Computed values

According to r2SCAN, Zr₄CN₂O in Cmmm has a transverse elastic wave velocity in the polycrystal of 4.415 km/s and an elastic Debye temperature θ_D of 631.2 K.

According to PET-OMat-S (machine-learned potential), MgZnSeTe in Cc has a transverse elastic wave velocity in the polycrystal of 2.074 km/s and an elastic Debye temperature θ_D of 226.3 K.

At the PBEsol level, Ca₆SSe₅ in C2/m shows a transverse elastic wave velocity in the polycrystal of 3.100 km/s and an elastic Debye temperature θ_D of 350.5 K.

According to PBEsol, Rb₂PdO₂ in Immm has a transverse elastic wave velocity in the polycrystal of 2.092 km/s and an elastic Debye temperature θ_D of 268.2 K.

According to PBEsol, Rb₂CaZn₂Se₂S₂ in Cm has a transverse elastic wave velocity in the polycrystal of 2.093 km/s and an elastic Debye temperature θ_D of 234.0 K.

At the r2SCAN level, ZrRuCoMg in F4̄3m shows a transverse elastic wave velocity in the polycrystal of 3.036 km/s and an elastic Debye temperature θ_D of 407.0 K.

At the PBEsol level, CsCl-type ScPt shows a transverse elastic wave velocity in the polycrystal of 1.970 km/s and an elastic Debye temperature θ_D of 255.3 K. Experiment gives ScPt (Pm-3m) a Debye temperature of 227 K (CsCl type, calorimetric, extrapolated to 0 K).

According to PET-OMat-S (machine-learned potential), AgHg2InSe3S in Cm has a transverse elastic wave velocity in the polycrystal of 1.448 km/s and an elastic Debye temperature θ_D of 157.8 K.